DFT results

r2SCAN meta-GGA run on Ba2AuSn in P21/m finished: conventional cell volume = 297.8 Å³, number of formula units Z = 2, volume per atom = 37.23 Å³
r2SCAN+D3(BJ) run on MgZn2O3 in P3m1 finished: unit-cell volume = 140.2 Å³, number of atoms in the cell = 12, volume per atom = 11.69 Å³
DFT (PBEsol) run on SnC2Si9 in Cm finished: unit cell volume = 394.5 Å³, number of formula units Z = 2, volume per atom = 16.44 Å³
HSE06 hybrid DFT run on MgPbSSe in P2/m finished: volume of the unit cell (Z = 2) = 187.0 Å³
DFT (PBEsol) run on Ca6SnS8 in Fm-3m finished: conventional cell volume = 1414 Å³, number of formula units Z = 4
r2SCAN meta-GGA run on Li2SmCuAs2 in P63mc finished: unit cell volume (Z = 2) = 227.3 Å³
MS2 run on rutile SnO2 in P42/mnm finished: volume of the unit cell = 72.73 Å³, number of atoms in the cell = 6
DFT (PBEsol) run on Li2YAlO4 in I-42m finished: unit-cell volume (16 atoms) = 162.1 Å³
BEEF-vdW run on kesterite-type copper zinc tin sulphide finished: conventional cell volume (16 atoms) = 334.1 Å³, volume per atom = 20.88 Å³
r2SCAN meta-GGA run on Ta5TiSi8 in Amm2 finished: unit cell volume = 421.7 Å³, number of atoms in the cell = 28
revTPSS run on C14 HfMn2 finished: unit cell volume = 164.9 Å³, number of formula units Z = 4
r2SCAN+U run on MgMnB2O5 in P-1 finished: unit cell volume = 179.1 Å³, number of formula units Z = 2, volume per atom = 9.950 Å³
DFT (PBEsol) run on tetragonal triuranium silicide finished: cell volume (Z = 4) = 294.1 Å³
DFT (PBEsol) run on Ra3Sr3Se2O4 in P-1 finished: cell volume V = 318.3 Å³, number of formula units Z = 1, volume per atom = 26.52 Å³
PET-OMAD-S (machine-learned potential) run on Sr2PtZn in Amm2 finished: unit cell volume = 219.0 Å³, number of atoms in the cell = 8, volume per atom = 27.38 Å³
r2SCAN+rVV10 run on MgMo2Se7 in P21/c finished: cell volume V (80 atoms) = 1823 Å³, volume per atom = 22.79 Å³
r2SCAN meta-GGA run on BaRuRhN in Pmmm finished: unit cell volume (4 atoms) = 81.16 Å³, volume per atom = 20.29 Å³
r2SCAN meta-GGA run on SmMgSn in I4/mmm finished: unit cell volume (Z = 4) = 318.8 Å³, volume per atom = 26.57 Å³
DFT (PBEsol) run on PbSi5Ge6 in P3m1 finished: conventional cell volume (Z = 1) = 271.5 Å³
r2SCAN meta-GGA run on Sr11Zn4In9 in Cmmm finished: unit-cell volume = 1477 Å³, number of atoms in the cell = 48, volume per atom = 30.77 Å³
HSE06+D3 run on C12H24N2Se2 in P-1 finished: unit cell volume = 372.5 Å³, number of formula units Z = 1
PET-MAD-S 1.6 (machine-learned potential) run on RaN2 in C2/c finished: cell volume = 246.1 Å³, number of atoms in the cell = 12, volume per atom = 20.51 Å³
CHGNet 0.3.0 (machine-learned potential) run on HfTi3O8 in C2/m finished: cell volume V (24 atoms) = 267.8 Å³, volume per atom = 11.16 Å³
DFT (PBEsol) run on ScAl3O6 in R3 finished: unit cell volume (hexagonal axes) = 276.9 Å³, number of formula units Z = 3
r2SCAN meta-GGA run on Sr2CaLaIr in P4/mmm finished: unit cell volume (5 atoms) = 202.5 Å³
r2SCAN+rVV10 run on Sb5Se8 in F-43m finished: unit cell volume (Z = 4) = 1615 Å³, volume per atom = 31.05 Å³
rVV10 run on TiSn3S5Se3 in P3m1 finished: conventional cell volume = 288.3 Å³, number of formula units Z = 1
MACE-MPA-0 (machine-learned potential) run on Ca2Y3LuO8 in Cm finished: conventional cell volume (28 atoms) = 398.0 Å³
HSE06+D3 run on Cs2W3O9(TeO3) in P63 finished: unit cell volume (36 atoms) = 565.9 Å³
r2SCAN+rVV10 run on PdNi2Sn in P4/mmm finished: unit cell volume = 54.38 Å³, number of atoms in the cell = 4
r2SCAN meta-GGA run on InV4NiSe8 in F-43m (remark: doubtful) finished: unit cell volume (56 atoms) = 1184 Å³, volume per atom = 21.14 Å³
MACE-MPA-0 (machine-learned potential) run on K2CuSbCl6 in Fm-3m finished: volume of the unit cell (Z = 4) = 1122 Å³